1. Ni2CuIn5 in Imm2, at 12 GPa: r²SCAN c 22.12 Å, calculated density 9.114 g/cm³, average nearest-neighbor distance 2.617 Å, d_min(In–first shell) 2.563 Å, maximum first-shell bond length around indium 3.095 Å, dilatation ΔV/V -12.77 %
2. Ba3Be3As2PH3 in R3, no. 146, +0.8% equibiaxial strain in (10-10): HSE06 c 15.05 Å, calculated density 4.759 g/cm³, average nearest-neighbor distance 1.942 Å, d_min(H–first shell) 1.456 Å, maximum first-shell bond length around hydrogen 1.456 Å, ε⊥ (normal to the (10-10) plane) -0.366 %